First-principles data

Formula & Symmetry & Case & Functional & Remark & Formation energy with Fermi level in mid gap [eV] \\
\hline
Zn2Si2AsP3 & C2 & Cr on Zn's site, in the growth that favours it most & r2SCAN with HSE06 band edges & - & 1.04 \\
magnesium silicon phosphide & Pna2$_1$ & missing silicon atom, Δμ at the growth limit of lowest defect ΔH$_f$ & r2SCAN with HSE06 band edges & further charges may be stable & 2.35 \\
lithium tetrafluoroaurate & C2/c & copper in an interstitial position, Δμ at the growth limit of lowest defect ΔH$_f$ & r2SCAN with HSE06 band edges & - & 1.91 \\
YMgAlSe$_4$ & Imma & vanadium-for-magnesium substitution, Δμ at the growth limit of lowest defect ΔH$_f$ & r2SCAN+rVV10 with HSE06 band edges & further charges may be stable & -0.10 \\
Zn$_7$P$_{10}$ & Fdd2 & carbon-for-phosphorus substitution, 16b position, fractional coordinates 0.05, 0.37, 0.6, optimal growth conditions for forming the defect & r2SCAN with HSE06 band edges & further charges may be stable & 1.64 \\
CoO$_6$Sr$_2$Ta & Fm-3m & antisite tantalum on the strontium sublattice, growth conditions most conducive to defect formation & r2SCAN with HSE06 band edges & further charges may be stable & 4.51 \\
Sr2Bi2O2S3 & C2/m & Bi vacancy, in the growth that favours it most & r2SCAN with HSE06 band edges & further charges may be stable & 2.23 \\
TlAlSiO4 & Pnma & interstitial H, in the growth that favours it most & r2SCAN with HSE06 band edges & - & 0.19 \\
rutile magnesium fluoride & - & missing fluorine atom, Δμ at the growth limit of lowest defect ΔH$_f$ & r2SCAN with HSE06 band edges & - & -0.68 \\
Ta$_2$O$_3$(TeO$_3$)$_2$ & P2$_1$/c & nitrogen-for-oxygen substitution, Wyckoff site 4e at 0.28, 0.07, 0.91, growth conditions giving the lowest defect formation energy & r2SCAN with HSE06 band edges & - & 3.68 \\
MgZnSe$_2$ & Pmn2$_1$ & praseodymium-for-zinc substitution, Δμ at the growth limit of lowest defect ΔH$_f$ & r2SCAN+rVV10 with HSE06 band edges & - & 1.39 \\
rhombohedral bismuth triiodide & - & copper in an interstitial position, Δμ at the growth limit of lowest defect ΔH$_f$ & r2SCAN+rVV10 with HSE06 band edges & further charges may be stable & 0.76 \\
Y$_5$ScN$_6$ & C2/m & samarium-for-yttrium substitution, 2a site (0, 0, 0), most favorable growth conditions for the defect & r2SCAN with HSE06 band edges & - & 0.24 \\
LiCaYBr$_6$ & P$\bar{3}$1c & sodium-for-calcium substitution, Δμ at the growth limit of lowest defect ΔH$_f$ & r2SCAN+rVV10 with HSE06 band edges & further charges may be stable & -0.01 \\
K$_2$AgSb$_3$O$_9$ & Pn$\bar{3}$ & nitrogen-for-oxygen substitution, 24h site at (0.04, 0.09, 0.75), under the most favorable growth conditions for the defect & r2SCAN with HSE06 band edges & - & 4.18 \\
rhombohedral bismuth selenide & R$\bar{3}$m & nitrogen-for-selenium substitution, Wyckoff 6c, x = 0, y = 0, z = 0.21, in the chemical potential limit that most favors the defect & r2SCAN+rVV10 with HSE06 band edges & further charges may be stable & 3.02 \\
beta-tungsten trioxide & Pbcn & lithium in an interstitial position, Δμ at the growth limit of lowest defect ΔH$_f$ & r2SCAN with HSE06 band edges & - & -1.21 \\
Ga$_2$Si$_2$O$_7$ & P2$_1$/c & missing gallium atom, Δμ at the growth limit of lowest defect ΔH$_f$ & r2SCAN with HSE06 band edges & - & 4.37 \\
LiAg$_2$PS$_4$ & I$\bar{4}$2m & hydrogen in an interstitial position, Δμ at the growth limit of lowest defect ΔH$_f$ & r2SCAN with HSE06 band edges & - & 1.73 \\
ScIn(BO$_3$)$_2$ & R$\bar{3}$ & missing boron atom, Δμ at the growth limit of lowest defect ΔH$_f$ & r2SCAN with HSE06 band edges & - & 4.32 \\
Ba2AgSi3 & Fddd & Si vacancy, site 32h at 0.11 0.3 0.88, in the growth that favours it most & r2SCAN with HSE06 band edges & further charges may be stable & 1.49 \\
Ba5Se4S & Immm & interstitial S, in the growth that favours it most & r2SCAN+rVV10 with HSE06 band edges & further charges may be stable & 1.09 \\
β-LiAsSe$_2$ & - & cobalt-for-lithium substitution, Δμ at the growth limit of lowest defect ΔH$_f$ & r2SCAN with HSE06 band edges & further charges may be stable & 0.68 \\
Cu8SiSe6 & Pmn21 & Cu vacancy, site 2a at 0 0.09 0, in the growth that favours it most & r2SCAN with HSE06 band edges & By its imaginary polar vibration the perfect crystal would distort at 0 K, and these numbers are for the undistorted form & -0.13 \\